{"formula": "orthorhombic Pd₂CuIn", "sg": "Pmmn, no. 59", "xc": "r²SCAN", "magnitude of C_Q(Cu) [MHz]": 5.79, "highest Cu NQR frequency [MHz]": 2.89, "V_zz at the In nucleus [×10²¹ V/m²]": 2.28, "η of the EFG at In": 0.20, "magnitude of C_Q(In) [MHz]": 42.5, "highest In NQR frequency [MHz]": 7.07}
{"formula": "orthorhombic LiCaHg", "sg": "Cmcm, no. 63", "xc": "r²SCAN", "magnitude of C_Q(Ca) [MHz]": 0.888, "highest Ca NQR frequency [MHz]": 0.189}
{"formula": "tetragonal Hf₂ZrGa₂", "sg": "P4/mbm, no. 127", "xc": "r²SCAN", "magnitude of C_Q(Zr) [MHz]": 22.4, "highest Zr NQR frequency [MHz]": 6.72, "V_zz at the Ga nucleus [×10²¹ V/m²]": -3.38, "η of the EFG at Ga": 0.36, "magnitude of C_Q(Ga) [MHz]": 14.0, "highest Ga NQR frequency [MHz]": 7.14}
{"formula": "K6HgO2", "sg": "P-31m", "xc": "r2SCAN+rVV10", "magnitude of C_Q(O) [MHz]": 0.213, "highest O NQR frequency [MHz]": 0.064}
{"formula": "tetragonal Sr₂PdPt₃Ga₄", "sg": "P4̄m2, no. 115", "xc": "r²SCAN", "magnitude of C_Q(Pd) [MHz]": 168, "highest Pd NQR frequency [MHz]": 50.5}
{"formula": "Mg6AlBi", "sg": "Amm2", "xc": "r²SCAN", "magnitude of C_Q(Bi) [MHz]": 87.7, "highest Bi NQR frequency [MHz]": 13.6}
{"formula": "rhombohedral MgHfAs₂", "sg": "R3̄m, no. 166", "xc": "r²SCAN", "magnitude of C_Q(Hf) [MHz]": 329, "highest Hf NQR frequency [MHz]": 70.4, "V_zz at the As nucleus [×10²¹ V/m²]": -0.62, "η of the EFG at As": 0.00, "magnitude of C_Q(As) [MHz]": 4.68, "highest As NQR frequency [MHz]": 2.34}
{"formula": "monoclinic MnGe₂Cl₆", "sg": "C2/m, no. 12", "xc": "r2SCAN+U+rVV10", "magnitude of C_Q(Ge) [MHz]": 17.3, "highest Ge NQR frequency [MHz]": 2.68}
{"formula": "tetragonal La₂Ni₄InSn₃", "sg": "P4̄m2, no. 115", "xc": "r²SCAN", "magnitude of C_Q(In) [MHz]": 118, "highest In NQR frequency [MHz]": 19.7}
{"formula": "tetragonal BaSrAu", "sg": "I4mm, no. 107", "xc": "r2SCAN+rVV10", "magnitude of C_Q(Sr) [MHz]": 11.8, "highest Sr NQR frequency [MHz]": 1.96}
{"formula": "trigonal Sr₃Al₂TiO₈", "sg": "P3̄m1, no. 164", "xc": "r²SCAN", "magnitude of C_Q(Ti) [MHz]": 7.21, "highest Ti NQR frequency [MHz]": 1.54}
{"formula": "tetragonal ZnGa₄", "sg": "P4̄2₁c, no. 114", "xc": "r²SCAN", "magnitude of C_Q(Ga) [MHz]": 13.0, "highest Ga NQR frequency [MHz]": 7.19}
{"formula": "La2MgMoO6", "sg": "P-1", "xc": "r2SCAN+U", "magnitude of C_Q(Mg) [MHz]": 2.90, "highest Mg NQR frequency [MHz]": 0.793, "V_zz at the Mo nucleus [×10²¹ V/m²]": -10.3, "η of the EFG at Mo": 0.13, "magnitude of C_Q(Mo) [MHz]": 5.50, "highest Mo NQR frequency [MHz]": 1.64}
{"formula": "monoclinic Cu₂InCl₆", "sg": "C2/c, no. 15", "xc": "r2SCAN+U+rVV10", "magnitude of C_Q(In) [MHz]": 15.6, "highest In NQR frequency [MHz]": 2.60}
{"formula": "K2Ca2Si2O7", "sg": "P-31m", "xc": "r²SCAN", "magnitude of C_Q(Ca) [MHz]": 0.766, "highest Ca NQR frequency [MHz]": 0.164, "V_zz at the Si nucleus [×10²¹ V/m²]": 3.84, "η of the EFG at Si": 0.00}
{"formula": "tetragonal Cs₂PbBr₂Cl₄", "sg": "I4/mmm, no. 139", "xc": "r2SCAN+rVV10", "magnitude of C_Q(Cl) [MHz]": 33.3, "highest Cl NQR frequency [MHz]": 16.7}
{"formula": "HoCo2B2", "sg": "I4/mmm", "xc": "r²SCAN", "magnitude of C_Q(B) [MHz]": 0.979, "highest B NQR frequency [MHz]": 0.489}
{"formula": "KV2Br6", "sg": "C2/m", "xc": "r2SCAN+U+rVV10", "magnitude of C_Q(V) [MHz]": 4.08, "highest V NQR frequency [MHz]": 0.874}
{"formula": "CrGeAsO", "sg": "Pmc21", "xc": "r²SCAN", "magnitude of C_Q(Ge) [MHz]": 30.8, "highest Ge NQR frequency [MHz]": 4.88, "V_zz at the As nucleus [×10²¹ V/m²]": 22.0, "η of the EFG at As": 0.17, "magnitude of C_Q(As) [MHz]": 165, "highest As NQR frequency [MHz]": 82.9}
{"formula": "BiHgSbS4", "sg": "C2/m", "xc": "r2SCAN+rVV10", "magnitude of C_Q(Sb) [MHz]": 293, "highest Sb NQR frequency [MHz]": 87.8}
{"formula": "Li2VSiO5", "sg": "P4/nmm", "xc": "r2SCAN+U", "magnitude of C_Q(V) [MHz]": 14.4, "highest V NQR frequency [MHz]": 3.09, "V_zz at the Si nucleus [×10²¹ V/m²]": 0.101, "η of the EFG at Si": 0.02}
{"formula": "hexagonal CsVAt₃", "sg": "P6₃/mmc, no. 194", "xc": "r2SCAN+rVV10", "magnitude of C_Q(V) [MHz]": 0.211, "highest V NQR frequency [MHz]": 0.045, "V_zz at the At nucleus [×10²¹ V/m²]": -43.0, "η of the EFG at At": 0.74}
{"formula": "triclinic RbCuInBr₆", "sg": "P1, no. 1", "xc": "r2SCAN+U+rVV10", "magnitude of C_Q(Cu) [MHz]": 75.2, "highest Cu NQR frequency [MHz]": 39.2, "V_zz at the In nucleus [×10²¹ V/m²]": 5.48, "η of the EFG at In": 0.90, "magnitude of C_Q(In) [MHz]": 102, "highest In NQR frequency [MHz]": 15.9}
{"formula": "Na2H2Te", "sg": "C2/c", "xc": "r²SCAN", "magnitude of C_Q(H) [MHz]": 0.213, "highest H NQR frequency [MHz]": 0.160, "V_zz at the Te nucleus [×10²¹ V/m²]": -0.84, "η of the EFG at Te": 0.13}
{"formula": "trigonal LaScZn₂Ga₂", "sg": "P3̄m1, no. 164", "xc": "r²SCAN", "magnitude of C_Q(Sc) [MHz]": 5.09, "highest Sc NQR frequency [MHz]": 1.09, "V_zz at the Zn nucleus [×10²¹ V/m²]": 5.09, "η of the EFG at Zn": 0.00, "magnitude of C_Q(Zn) [MHz]": 15.0, "highest Zn NQR frequency [MHz]": 4.51}
{"formula": "perovskite CaMnO₃", "sg": "Pnma, no. 62", "xc": "r2SCAN+U", "magnitude of C_Q(Mn) [MHz]": 2.81, "highest Mn NQR frequency [MHz]": 0.801}